{"formula": "tetragonal V₄W₃", "sg": "I4/mmm, no. 139", "xc": "r2SCAN meta-GGA", "stiffness matrix element C11 [GPa]": 382, "stiffness matrix element C12 [GPa]": 164, "stiffness matrix element C13 [GPa]": 184, "stiffness matrix element C33 [GPa]": 360, "stiffness matrix element C44 [GPa]": 20.4, "stiffness matrix element C66 [GPa]": 47.2}
{"formula": "tetragonal BaSr₃Bi₂O", "sg": "I4mm, no. 107", "xc": "r2SCAN+rVV10 and r2SCAN", "stiffness matrix element C11 [GPa]": 81.6, "stiffness matrix element C12 [GPa]": 24.5, "stiffness matrix element C13 [GPa]": 20.9, "stiffness matrix element C33 [GPa]": 56.0, "stiffness matrix element C44 [GPa]": 21.1, "stiffness matrix element C66 [GPa]": 38.2}
{"formula": "WO(PO4)", "sg": "C2/c", "xc": "r2SCAN+U", "stiffness matrix element C11 [GPa]": 321, "stiffness matrix element C12 [GPa]": 45.4, "stiffness matrix element C13 [GPa]": 123, "stiffness matrix element C22 [GPa]": 55.1, "stiffness matrix element C23 [GPa]": 15.5, "stiffness matrix element C33 [GPa]": 263}
{"formula": "orthorhombic Ti₄Zn₃Ga", "sg": "Pmmm, no. 47", "xc": "r2SCAN meta-GGA", "stiffness matrix element C11 [GPa]": 164, "stiffness matrix element C12 [GPa]": 95.0, "stiffness matrix element C13 [GPa]": 95.6, "stiffness matrix element C22 [GPa]": 173, "stiffness matrix element C23 [GPa]": 81.1, "stiffness matrix element C33 [GPa]": 173}
{"formula": "orthorhombic Nb₂IrGa", "sg": "Pmmm, no. 47", "xc": "r2SCAN meta-GGA", "stiffness matrix element C44 [GPa]": 127, "stiffness matrix element C55 [GPa]": 32.1, "stiffness matrix element C66 [GPa]": 146}
{"formula": "Sc2Cu3", "sg": "Fdd2", "xc": "r2SCAN meta-GGA", "stiffness matrix element C44 [GPa]": 21.6, "stiffness matrix element C55 [GPa]": 23.8, "stiffness matrix element C66 [GPa]": 36.3}
{"formula": "monoclinic CaBi₂RuO₆", "sg": "C2, no. 5", "xc": "r2SCAN and HSE06", "stiffness matrix element C44 [GPa]": 35.5, "stiffness matrix element C55 [GPa]": 37.1, "stiffness matrix element C66 [GPa]": 23.1, "stiffness matrix element C15 [GPa]": 20.3, "stiffness matrix element C25 [GPa]": 5.7, "stiffness matrix element C35 [GPa]": 9.3}
{"formula": "monoclinic In₂Sn₂Se₅", "sg": "C2/m, no. 12", "xc": "r2SCAN+rVV10", "stiffness matrix element C46 [GPa]": -1.3}